First-principles data

monoclinic Sc$_{2}$OSe$_{2}$ (space group C2/m); r2SCAN+SOC; Seebeck coefficient S of the undoped material at 900 K 88 μV/K